[PBEsol] ScS (space group P63/mmc), Ti substituting for Sc, 1 in 18: density of states within about 0.4 eV of the Fermi level = 0.607 states/eV per atom, spin polarisation near the Fermi level = 0.29 %, net spin moment of the cell = 0.632 μB, largest spin moment on one atom = 0.420 μB
[Boltzmann equation in r2SCAN] BaH(OH) (space group P4/nmm): mean width of the phonons, as a share of their frequency, at 300 K by the Boltzmann equation in r2SCAN = 27.36 %
[r2SCAN] Fe1 La1 P2 Rh1 (space group I-4m2, #119): elastic constant (C11) = 201 GPa, elastic constant (C12) = 65.9 GPa, elastic constant (C13) = 86.3 GPa, elastic constant (C33) = 98.2 GPa, elastic constant (C44) = 45.2 GPa, elastic constant (C66) = 41.0 GPa
[r2SCAN] Bi1 Ni6 Y12 (space group Im-3, #204): states at Fermi level with spin-orbit coupling = 0.88 per eV per atom
[r2SCAN] Dy1 Pd2 Si2 (space group I4/mmm, #139): states at the Fermi level = 0.42 per eV per atom
[r2SCAN] MgZrPdAu (space group F-43m): bulk modulus = 130 GPa
[r2SCAN+rVV10 with HSE06 band edges] As4 Mg5 Rb2 (space group Cmcm, #63), vacant arsenic site (Va_{As}), Wyckoff site 8f, x = 0, y = 0.27, z = 0.1: transition level above valence band (+2/+1) = 0.41 eV, transition level below conduction band (+2/+1) = 1.69 eV, transition level above valence band (+1/0) = 1.75 eV, transition level below conduction band (+1/0) = 0.36 eV
[r2SCAN] Co1 Ru7 (space group P-6m2, #187): magnetic moment = 0.00 μB per atom
[r2SCAN with spin–orbit coupling] H9 Li5 Pt2 (space group I4/mcm, #140) (remark: The undoped crystal's own electrons and holes change the coefficient by 10 μV/K or more up to 10¹⁹ per cm³ at 300 K, up to 10²⁰ at 600 K and up to 10²⁰ at 900 K, and the second set's often at heavier doping and lower temperature too. Those values, of which some even have their sign reversed, hang on the gap, and on giving electrons and holes the same relaxation time. r2SCAN usually makes a gap too narrow. HSE06 gives these bands a gap of 0.78 eV): undoped Seebeck coefficient with scattering by density of states (300 K) = -324 μV/K, undoped Seebeck coefficient with scattering by density of states (600 K) = -207 μV/K, undoped Seebeck coefficient with scattering by density of states (900 K) = -173 μV/K
[PBEsol] KHS (space group P21/m), +2.4% biaxial strain in the (001) plane, other dimensions held: lowest optical phonon at the zone centre (negative if imaginary) = 48.08 cm⁻¹, mean electronic relative permittivity = 2.905, long-wavelength refractive index (mean over directions) = 1.704
[r2SCAN] Co3 Fe1 Ge1 (001) (space group Cmcm, #63), 4.0 Å thick film: density of states within about 0.2 eV of the Fermi level = 0.663 states/eV per atom, largest spin moment on one atom = 3.163 μB
[r2SCAN+rVV10 shifted to the HSE06 gap] Ce3 Se8 Tl3 Zr1 (space group R-3m, #166): refractive index at long wavelengths = 2.58, electronic permittivity = 6.67, refractive index at 589 nm = 2.77, birefringence at long wavelengths = 0.004, birefringence at 589 nm = 0.073, onset of direct absorption at 1 per μm = 1.81 eV
[r2SCAN] Cr1 In3 S6 (space group R3, #146): energy above hull = 40 meV/atom, cohesive energy = 3.64 eV/atom, density = 4.68 g/cm³
[r2SCAN+rVV10] ZrTeS (space group P63mc): wavelength (dip in reflectance) = 440 nm, reflectance (dip in reflectance) = 26 %
[r2SCAN] In6 La1 Mg6 (space group Immm, #71): electrons per atom (filled shells, La 5d) = 2.4, band centre from the Fermi level (filled shells, La 5d) = -2.05 eV, electrons per atom (filled shells, La 4f) = 0.2, band centre from the Fermi level (filled shells, La 4f) = -0.96 eV, electrons per atom (filled shells, In 5s) = 1.5, band centre from the Fermi level (filled shells, In 5s) = -5.41 eV
[r2SCAN+U] Co1 Li1 O4 P1 (space group Pnma, #62): nearest neighbours (P–O) = 1.52 Å, nearest neighbours (Co–O) = 2.06 Å, nearest neighbours (Li–O) = 2.07 Å
[r2SCAN] BaCaGa2 (space group Cmcm): states at the Fermi level = 0.28 per eV per atom
[r2SCAN+rVV10] I4/mmm PbF4(001) on P63/mmc MoTe2(0001): work of separation = 0.487 J/m², shortest distance across = 2.84 Å
[r2SCAN] Al1 Au2 Ca1 Ga1 (space group P4/nmm, #129) (remark: metallic, and in good metals electrons carry most of the heat): bulk over shear modulus = 3.18, longitudinal sound speed = 3.78 km/s, transverse sound speed = 1.78 km/s, mean sound speed = 2.00 km/s, Debye temperature = 219 K, minimum lattice thermal conductivity = 0.55 W/(m K)
[r2SCAN] Eu1 K2 O15 Ta5 (space group Pbam, #55): energy above hull = 0.0 meV/atom, cohesive energy = 6.84 eV/atom, density = 7.40 g/cm³, formation energy with spin-orbit coupling = -3.087 eV/atom
[r2SCAN+rVV10] Hg1 Sn1 Te4 Zn1 (space group P-421m, #113), temperature: 300: lattice thermal conductivity along c at 300 K by the Boltzmann equation in r2SCAN = 0.96 W/(m K)
[r2SCAN] Ag1 Au5 Zn8 (space group I-4, #82): field gradient's asymmetry (Ag) = 0.00
[HSEsol] Cu1 Ga1 S1 Te1 (space group Cc, #9) (remark: without LO-TO splitting): highest zone-center phonon = 341 cm⁻¹
[HSE06] Mn1 S3 Se3 Sn2 (space group Cm, #8): largest spin moment on one atom = 3.784 μB